Calculated properties

Task: estimate the PBEsol+DMFT at 600 K result for Rb2NiF5 [P4/mmm] (double counting: following, kelvin: 600).
Answer: magnetic-ion character at the poorer band edge in DMFT, set to 0 if gapless or if a wide band determines the gap 49 %

Task: estimate the PBEsol+DMFT at 600 K result for Tl-2201 (Tl2Ba2CuO6) [I4/mmm] (double counting: following, kelvin: 600).
Answer: magnetic-ion character at the poorer band edge in DMFT, set to 0 if gapless or if a wide band determines the gap 0.0 %

Q: What does PBEsol+DMFT at 600 K give for Sr2CoTeO6 [P21/c]?
A: The magnetic-ion character at the poorer band edge in DMFT, set to 0 if gapless or if a wide band determines the gap is 8 % and the DMFT lasting moment m averaged over the Co sites is 2.8 μB.

Q: What does PBEsol+DMFT at 600 K with U = 7.5 eV give for alpha-Sr2CrO4 [I4/mmm] (u: 7.5, double counting: following, kelvin: 600)?
A: The magnetic-ion character at the poorer band edge in DMFT, set to 0 if gapless or if a wide band determines the gap is 0.0 %.

Task: estimate the PBEsol+DMFT at 600 K result for Ba2MoO4 [I4/mmm].
Answer: magnetic-ion character at the poorer band edge in DMFT, set to 0 if gapless or if a wide band determines the gap 0.0 %

Q: What does PBEsol+DMFT at 600 K give for BaMn2ThO6 [P4/mmm] (double counting: following, kelvin: 600)?
A: The magnetic-ion character at the poorer band edge in DMFT, set to 0 if gapless or if a wide band determines the gap is 0.0 %.

Q: What does PBEsol+DMFT at 600 K with a fixed double counting give for technetium (Tc) [P-3m1] (double counting: fixed, kelvin: 600)?
A: The magnetic-ion character at the poorer band edge in DMFT, set to 0 if gapless or if a wide band determines the gap is 0.0 %.

Q: What does PBEsol+DMFT at 600 K give for Li2Mg4NiMnO8 [C2/m] (double counting: following, kelvin: 600)?
A: The magnetic-ion character at the poorer band edge in DMFT, set to 0 if gapless or if a wide band determines the gap is 23 %.

Task: estimate the PBEsol+DMFT at 600 K result for NiMn2TeO6 [R3] (double counting: following, kelvin: 600).
Answer: magnetic-ion character at the poorer band edge in DMFT, set to 0 if gapless or if a wide band determines the gap 0.0 %

Task: estimate the PBEsol+DMFT at 600 K with a fixed double counting result for Mn2Be17 [R-3m] (double counting: fixed, kelvin: 600).
Answer: magnetic-ion character at the poorer band edge in DMFT, set to 0 if gapless or if a wide band determines the gap 0.0 %

Q: What does PBEsol+DMFT at 600 K with a fixed double counting give for Co5Ga3 [Pbam] (double counting: fixed, kelvin: 600)?
A: The magnetic-ion character at the poorer band edge in DMFT, set to 0 if gapless or if a wide band determines the gap is 0.0 %.

Task: estimate the PBEsol+DMFT at 600 K with a fixed double counting result for TiCo2Ni [P4/mmm] (double counting: fixed, kelvin: 600).
Answer: magnetic-ion character at the poorer band edge in DMFT, set to 0 if gapless or if a wide band determines the gap 0.0 %

Q: What does PBEsol+DMFT at 600 K with J = 0.62 eV and a fixed double counting give for YCrFeSi2 [I-4m2] (j: 0.62, double counting: fixed, kelvin: 600)?
A: The magnetic-ion character at the poorer band edge in DMFT, set to 0 if gapless or if a wide band determines the gap is 0.0 %.

Q: What does PBEsol+DMFT at 600 K with U = 8 eV give for Na2RhO3 [C2/m] (u: 8.0, double counting: following, kelvin: 600)?
A: The magnetic-ion character at the poorer band edge in DMFT, set to 0 if gapless or if a wide band determines the gap is 0.0 %.

Task: estimate the PBEsol+DMFT at 600 K with a fixed double counting result for Ba3Mn4Rh2As6 [I4/mmm] (double counting: fixed, kelvin: 600).
Answer: magnetic-ion character at the poorer band edge in DMFT, set to 0 if gapless or if a wide band determines the gap 0.0 %

Q: What does PBEsol+DMFT at 600 K give for Ca2MnTaO6 [P21/m]?
A: The magnetic-ion character at the poorer band edge in DMFT, set to 0 if gapless or if a wide band determines the gap is 61 % and the DMFT lasting moment m averaged over the Mn sites is 3.9 μB.